Computed values

| Formula | Space group | Theory | Remark | Magnetic moment [μB/formula unit] |
|---|---|---|---|---|
| wurtzite zinc selenide | No. 186 | r2SCAN+rVV10 | - | 0.00 |
| La2O(CN2)2 | Pm | r2SCAN+rVV10 | - | 0.00 |
| Cs3BiO4 | I-42m | r2SCAN+rVV10 | - | 0.00 |
| α1-chromium(II) diphosphate | No. 15 | r2SCAN+U | - | 0.00 |
| MnFeSi$_{8}$ | No. 65 | HSE06 | another spin order may be lower | 2.34 |
| Zn$_{2}$O | No. 115 | r2SCAN | - | 0.00 |
| Ti$_{3}$Pt$_{3}$Ge$_{2}$Si | No. 156 | r2SCAN | - | 0.00 |
| galaxite (manganese aluminate) | - | optB86b-vdW+U | not the ground state | 5.00 |
| GaSiP3 | Pnma | r2SCAN | - | 0.00 |
| Ta$_{2}$Ag$_{9}$Ni | No. 123 | r2SCAN | doubtful; another spin order may be lower | 4.29 |
| Ba$_{2}$RuIrSi$_{2}$ | No. 115 | r2SCAN+rVV10 | - | 0.69 |
| Pd$_{2}$Ga | No. 189 | PBE | - | 0.00 |
| half-Heusler LiCaAs | F-43m | HSE06 | - | 0.00 |
| BiPt$_{6}$O$_{8}$ | No. 200 | r2SCAN | - | 0.00 |
| Ti$_{4}$VO$_{8}$ | No. 1 | r2SCAN+U | - | 0.00 |
| Mn2FeGa | Fm-3m | HSE06 | other calculations of this phase find no net moment | 9.15 |
| LaNiAs | No. 194 | PBEsol | - | 0.00 |
| K$_{2}$Cu$_{2}$ZrS$_{4}$ | No. 132 | PBE | - | 0.00 |
| chalcopyrite ZnSnAs2 | I-42d | r2SCAN+rVV10 | - | 0.00 |
| SrCaCo$_{2}$Si$_{2}$ | No. 51 | r2SCAN | - | 0.00 |
| Ti$_{2}$NbAl$_{5}$ | No. 139 | r2SCAN | - | 0.00 |
| Mn$_{3}$OsO$_{6}$ | No. 146 | r2SCAN+rVV10 | - | 11.0 |
| Mn$_{3}$Fe$_{3}$Ga$_{2}$ | No. 38 | PBEsol | another spin order may be lower | 9.52 |
| Ti$_{3}$MoRh | No. 63 | r2SCAN | - | 0.00 |